Formula	Space group	System	Functional	Percentage of hole resistivity due to acoustic phonon scattering (rounded to the nearest 5%) [%]	Hole density-of-states effective mass (HSE06 bands) [m_0]
CdBeS2	I-42d	carriers: holes	PBEsol, with HSE06's band energies	5	0.94